First-principles data

- AlZn2Mn (space group P4/mmm, no. 123): r2SCAN + SOC magnetic anisotropy constant 0.16 MJ/m³, magnetic anisotropy energy 0.055 meV per magnetic atom, magnetic anisotropy field 0.63 T, magnetic hardness parameter 0.71, bound on the energy product 79 kJ/m³, spin magnetisation 0.63 T
- CeIrAlH2 (space group P63/mmc): r²SCAN permittivity at 633 nm (ε1) -0.37, permittivity at 633 nm (ε2) 10
- vacancy-ordered double perovskite cesium hexaiodohafnate, n-type conduction: r2SCAN + SOC Seebeck coefficient at 300 K (doping 1e+18 per cm³) -677 μV/K, Seebeck coefficient at 300 K (doping 1e+19 per cm³) -479 μV/K, Seebeck coefficient at 300 K (doping 1e+20 per cm³) -283 μV/K, Seebeck coefficient at 300 K (doping 1e+21 per cm³) -95 μV/K
- Ag6SrBa5 (space group Cmmm, no. 65): r²SCAN elastic constant (C44) 12.2 GPa, elastic constant (C55) 12.6 GPa, elastic constant (C66) 12.3 GPa
- AlPdGd (space group Pnma, no. 62): r²SCAN states at the Fermi level per eV per atom of its element (Gd 5d) 0.58, states at the Fermi level per eV per atom of its element (Gd 4f) 0.037, states at the Fermi level per eV per atom of its element (Pd 4d) 0.12, states at the Fermi level per eV per atom of its element (Al 3p) 0.44
- RbMoO3(IO3) (space group Pna21): r²SCAN energy above hull 0.0 meV/atom, cohesive energy 4.24 eV/atom, density 4.55 g/cm³, formation energy with spin-orbit coupling -1.489 eV/atom
- tetragonal TeO2(110) on a rhombohedral YOF(0001) substrate: r2SCAN+rVV10 work of separation 0.452 J/m², shortest distance across 2.36 Å, interface dipole -0.353 eV
- ScCuZnIn (space group F-43m): r²SCAN mean Bader basin volume (Sc) 11.5 Å³, mean Bader basin volume (Cu) 17.6 Å³, mean Bader basin volume (Zn) 17.6 Å³, mean Bader basin volume (In) 20.8 Å³